{"formula": "BaFe2O6", "sg": "P-31m, no. 162", "xc": "WC", "remark": "not the ground state", "net magnetic moment [μB per formula unit]": 5.78}
{"formula": "Fe3Sn", "sg": "P63/mmc", "xc": "PBEsol+SOC", "net magnetic moment [μB per formula unit]": 6.57}
{"formula": "Zr4CrC2N3", "sg": "I4/mmm", "xc": "DFT-PBEsol", "remark": "another spin order may be lower", "net magnetic moment [μB per formula unit]": 2.64}
{"formula": "YFe2H6", "sg": "F-43m, no. 216", "xc": "DFT (r2SCAN)", "net magnetic moment [μB per formula unit]": 0.00}
{"formula": "Te4O9", "sg": "R-3, no. 148", "xc": "r2SCAN+rVV10", "net magnetic moment [μB per formula unit]": 0.00}
{"formula": "Ti2In5", "sg": "P4/mbm", "xc": "DFT (r2SCAN)", "net magnetic moment [μB per formula unit]": 0.00}
{"formula": "BaIr2AsP", "sg": "P3_1, no. 144", "xc": "DFT (r2SCAN)", "net magnetic moment [μB per formula unit]": 0.00}
{"formula": "Th6SiP7", "sg": "R3, no. 146", "xc": "DFT (r2SCAN)", "net magnetic moment [μB per formula unit]": 0.00}
{"formula": "KLiMgTe2", "sg": "P21/c", "xc": "DFT (r2SCAN)", "net magnetic moment [μB per formula unit]": 0.00}
{"formula": "RhSi", "sg": "P2_1/c, no. 14", "xc": "DFT (r2SCAN)", "net magnetic moment [μB per formula unit]": 0.00}
{"formula": "Mn2NiO3", "sg": "P-3m1, no. 164", "xc": "DFT-PBEsol", "remark": "another spin order may be lower", "net magnetic moment [μB per formula unit]": 10.42}
{"formula": "Li2CaGe", "sg": "F-43m", "xc": "DFT (r2SCAN)", "net magnetic moment [μB per formula unit]": 0.00}
{"formula": "Ba6Bi2AsS", "sg": "P2_1/c, no. 14", "xc": "r2SCAN+rVV10", "net magnetic moment [μB per formula unit]": 0.99}
{"formula": "Co5IrCu2Al6", "sg": "Pm, no. 6", "xc": "DFT-PBEsol", "remark": "another spin order may be lower", "net magnetic moment [μB per formula unit]": 5.66}
{"formula": "GdScGe", "sg": "I4/mmm, no. 139", "xc": "hybrid DFT (HSE06)", "net magnetic moment [μB per formula unit]": 7.95}
{"formula": "V5Se4", "sg": "I4/m, no. 87", "xc": "DFT-PBEsol", "net magnetic moment [μB per formula unit]": 0.00}